Simulation summary

crystal, space group, functional, result
HfGeSe, P4/nmm, DFT-r2SCAN, cell volume (6 atoms) 112.3 Å³
AgCl2, C2/m, r²SCAN+rVV10, conventional cell volume (Z = 2) 143.5 Å³; volume per atom 23.92 Å³
Hf2TaTe2, I4/mmm, r²SCAN+rVV10, unit cell volume (Z = 2) 238.0 Å³
SrYScTe4, P2/m, DFT-r2SCAN, unit-cell volume (7 atoms) 244.6 Å³
HgTe2Zn, R3m, Stillinger-Weber (force field), cell volume (hexagonal axes) 370.6 Å³; number of atoms in the cell 12
Br8PbSnSr2, C2/m, r²SCAN+rVV10, unit cell volume (Z = 2) 852.5 Å³
PtRuV2, Cmmm, DFT-r2SCAN, volume of the conventional unit cell 220.8 Å³; number of formula units Z 4; volume per atom 13.80 Å³
BaIn2As2, P2/m, DFT-r2SCAN, volume of the conventional unit cell 601.6 Å³; number of atoms in the cell 20; volume per atom 30.08 Å³
NSnV3, Pm-3m, HSE12s, volume of the conventional unit cell (5 atoms) 62.61 Å³; volume per atom 12.52 Å³
SiO2, C2221, PET-OMat-S (machine-learned potential), unit cell volume 374.9 Å³; number of atoms in the cell 24; volume per atom 15.62 Å³
AlBN2, P3m1, DFT (LDA), cell volume 31.93 Å³; number of atoms in the cell 4; volume per atom 7.983 Å³
CdMg2O4Zn, P3m1, DFT-r2SCAN, volume of the conventional unit cell 102.9 Å³; number of formula units Z 1
Pb5SSe2Te2, I4mm, DFT-HSE06, cell volume V 629.3 Å³; number of atoms in the cell 20; volume per atom 31.46 Å³
C20H30Cl2MnN8O4, P-1, r²SCAN+rVV10, unit cell volume (Z = 1) 615.6 Å³
C10H10Cl2N6O, P-1, r²SCAN+rVV10, conventional cell volume 595.7 Å³; number of formula units Z 2; volume per atom 10.27 Å³
Ge3Si5Sn4, Cm, DFT-PBEsol, unit cell volume 638.5 Å³; number of formula units Z 2
AgAsCo, P-62m, r²SCAN+rVV10, conventional cell volume (Z = 3) 132.2 Å³; volume per atom 14.69 Å³
Br6Li3Y, Fm-3m, MACE-MPA-0 (machine-learned potential), volume of the unit cell (Z = 4) 1330 Å³
BiTeY, P4/nmm, DFT-r2SCAN, unit-cell volume 180.1 Å³; number of atoms in the cell 6
Al14Ca11O32, C2, DFT-r2SCAN, unit cell volume (114 atoms) 1726 Å³
B1 HfN, -, DFT-PBEsol, cell volume (Z = 4) 90.53 Å³; volume per atom 11.32 Å³
Nb2PdSc, P4/nmm, DFT-r2SCAN, volume of the unit cell (80 atoms) 1440 Å³
C2GeSi3, Cmc2_1, DFT (LDA), conventional cell volume 312.1 Å³; number of formula units Z 4; volume per atom 13.01 Å³
Al2B3NP4, Cm, DFT-PBEsol, unit cell volume 307.0 Å³; number of formula units Z 2; volume per atom 15.35 Å³